DFT results

compound; space group; system; method; remark; result; lab value
crystalline Ni₃Mo/ZrO₂ gate stack, with 4.5 O/nm² at the interface; -; -; r2SCAN with HSE06 band edges; "a learned potential made the glass; doubtful"; hole barrier 3.33 eV; -
In2NSb; R3m; -; PBEsol; -; volume 21.9 Å³ per atom; -
CaIr2P2; I4/mmm; (105) surface; r2SCAN; -; work function 3.61 eV; -
hexagonal AlAuC₂Sc₄; P6̄m2; -; r2SCAN; -; band centre from the Fermi level (filled shells, C 2p) -2.14 eV; -
rhombohedral Ba₂CaO₈V₂; R3̄m; -; r2SCAN; -; "elastic constant (C11) 118 GPa; elastic constant (C12) 52.7 GPa; elastic constant (C13) 62.6 GPa; elastic constant (C33) 179 GPa; elastic constant (C44) 25.5 GPa; elastic constant (C14) -0.3 GPa"; -
cubic lutetia; -; -; HSE06; -; "theoretical least direct gap 5.36 eV; theoretical band gap with spin-orbit coupling 5.32 eV"; band gap = 5.8 eV (cubic)
orthorhombic ordered Cd₀.₅Zn₀.₅S₀.₇₅Se₀.₂₅; Cmm2; -; PBEsol; -; formation energy -0.67 eV per atom; -
tetragonal B₂GaIr₅Sc₂; P4/mbm; -; r2SCAN; -; "field gradient Vzz (Sc) 1.31 ×10²¹ V/m²; field gradient's asymmetry (Sc) 0.81; quadrupole coupling size (Sc) 6.99 MHz; highest NQR line (Sc) 1.39 MHz; field gradient Vzz (Ga) 4.79 ×10²¹ V/m²; field gradient's asymmetry (Ga) 0.00"; -
rhombohedral N₃TaTi; R3c; -; r2SCAN; -; "density 8.17 g/cm³; energy above competing phases 132 meV/atom; cohesive energy 6.74 eV/atom"; -
monoclinic Ag₂Cl₆CrNa; P2₁/c; -; r2SCAN+U; -; "nearest neighbours (Cr–Cl) 2.35 Å; nearest neighbours (Ag–Cl) 2.65 Å; nearest neighbours (Na–Cl) 2.69 Å"; -
orthorhombic ordered Ba₀.₅Sr₀.₅Ga; Amm2; -; r2SCAN; -; formation energy -0.45 eV per atom; -
orthorhombic LaNiRhY; Amm2; -; r2SCAN; -; bulk modulus 78 GPa; -